Simulation summary

r2SCAN gives Ta₂Nb₅ [I4/mmm] an E above hull of 2 meV per atom, a cohesion energy of 6.87 eV atom⁻¹, an electronic DOS g(EF) of 1.32 per eV per atom, a Sommerfeld parameter γ from the bare DOS at EF of 21.77 mJ/(mol K²), a mass density of 10.88 g cm⁻³ and a heat of formation with spin-orbit effects included of -0.003 eV atom⁻¹.

r2SCAN+rVV10 gives CuSn₂As₃ [Cc] a heat capacity at 50 K and constant volume of 52.2 J/(mol K), a heat capacity at 100 K and constant volume of 100.2 J/(mol K), a heat capacity at 200 K and constant volume of 133.2 J/(mol K), a heat capacity at 298 K and constant volume of 141.6 J/(mol K), a heat capacity at 600 K and constant volume of 147.6 J/(mol K) and a heat capacity at 1000 K and constant volume of 148.8 J/(mol K).

r2SCAN+U+rVV10 gives Ni₃BrCl₇ [Cm] an E above hull of 184 meV per atom, an electronic DOS g(EF) of 0.47 per eV per atom, a Sommerfeld parameter γ from the bare DOS at EF of 12.2 mJ/(mol K²) and a mass density of 3.61 g cm⁻³.

r2SCAN, harmonic, at constant volume predicts that Hf₅Si₄ [P4₁2₁2] has a r2SCAN harmonic phonon heat capacity at 298 K of 201.6 J/(mol K).

r2SCAN predicts that Sr2Ag3InGa4 [P-4m2] has an E above hull of 40 meV per atom, a cohesion energy of 2.95 eV atom⁻¹, an electronic DOS g(EF) of 0.42 per eV per atom, a Sommerfeld parameter γ from the bare DOS at EF of 9.9 mJ/(mol K²) and a mass density of 6.63 g cm⁻³.

r2SCAN predicts that ordered RhSb₀.₇₅As₀.₂₅ [Pm] has an E above hull of 27 meV per atom, a cohesion energy of 4.54 eV atom⁻¹, an electronic DOS g(EF) of 0.40 per eV per atom, a Sommerfeld parameter γ from the bare DOS at EF of 1.88 mJ/(mol K²), a mass density of 9.87 g cm⁻³ and a heat of formation with spin-orbit effects included of -0.496 eV atom⁻¹.

PBEsol+DMFT gives YCo₂Ge [Cmcm] a Sommerfeld parameter γ of 9.896 mJ/(mol K²).

r2SCAN gives LaFeGe₂ [P1̄] an E above hull of 45 meV per atom, a cohesion energy of 4.64 eV atom⁻¹, an electronic DOS g(EF) of 0.41 per eV per atom, a Sommerfeld parameter γ from the bare DOS at EF of 3.84 mJ/(mol K²) and a mass density of 6.97 g cm⁻³.

r2SCAN+rVV10, harmonic, at constant volume predicts that rutile germanium(IV) oxide (GeO2) has a r2SCAN harmonic phonon heat capacity at 298 K of 50.1 J/(mol K). As measured, it has a heat capacity of 50.166 J/(mol K) (crII, 298.15 K).

r2SCAN+rVV10 gives Ag₂PbOsCl₈ [P2/m] an E above hull of 46 meV per atom, a cohesion energy of 3.21 eV atom⁻¹, an electronic DOS g(EF) of 0.24 per eV per atom, a Sommerfeld parameter γ from the bare DOS at EF of 6.8 mJ/(mol K²), a mass density of 5.10 g cm⁻³ and a heat of formation with spin-orbit effects included of -0.810 eV atom⁻¹.

r2SCAN gives dysprosium orthoarsenate (DyAsO4) [I4₁/amd] a heat capacity at 50 K and constant volume of 18.0 J/(mol K), a heat capacity at 100 K and constant volume of 50.4 J/(mol K), a heat capacity at 200 K and constant volume of 89.4 J/(mol K), a heat capacity at 298 K and constant volume of 109.8 J/(mol K), a heat capacity at 600 K and constant volume of 135.6 J/(mol K) and a heat capacity at 1000 K and constant volume of 144.0 J/(mol K).

r2SCAN gives CaInSn [P2₁/c] an E above hull of 76 meV per atom, a cohesion energy of 3.08 eV atom⁻¹, an electronic DOS g(EF) of 0.19 per eV per atom, a Sommerfeld parameter γ from the bare DOS at EF of 1.35 mJ/(mol K²), a mass density of 5.20 g cm⁻³ and a heat of formation with spin-orbit effects included of -0.499 eV atom⁻¹.

r2SCAN+rVV10 predicts that CsAmSe2 [R-3m] has an E above hull of 0.0 meV per atom, a cohesion energy of 3.97 eV atom⁻¹, an electronic DOS g(EF) of 0.66 per eV per atom, a Sommerfeld parameter γ from the bare DOS at EF of 6.20 mJ/(mol K²), a mass density of 6.59 g cm⁻³ and a heat of formation with spin-orbit effects included of -1.800 eV atom⁻¹.

r2SCAN gives Y₃MnCo₃ [C2/m] an E above hull of 62 meV per atom, a cohesion energy of 4.32 eV atom⁻¹, an electronic DOS g(EF) of 0.30 per eV per atom, a Sommerfeld parameter γ from the bare DOS at EF of 4.90 mJ/(mol K²) and a mass density of 6.02 g cm⁻³.

r2SCAN gives CaPdAs2 [Cmcm] an E above hull of 62 meV per atom, a cohesion energy of 3.78 eV atom⁻¹, an electronic DOS g(EF) of 0.17 per eV per atom, a Sommerfeld parameter γ from the bare DOS at EF of 1.60 mJ/(mol K²) and a mass density of 5.83 g cm⁻³.

first-order quasi-harmonic phonons in HSE06 (with r2SCAN's k-mesh correction) predicts that Sc₃HfSi₄O₁₃N [C2/m] has an average linear thermal expansion coefficient at 300 K (HSE06) of 2.7 ppm/°C, a linear expansion coefficient α averaged over 300–1000 K with the HSE06 hybrid functional of 4.0 ppm/°C, an average Grüneisen parameter at 300 K (HSE06) of 0.60, a (∂P/∂T)_V at 300 K (HSE06) of 1.42 MPa/K, a HSE06 bulk modulus (Reuss average) at 300 K of 173.7 GPa and a Cp(300 K) from HSE06 of 365 J/(mol K).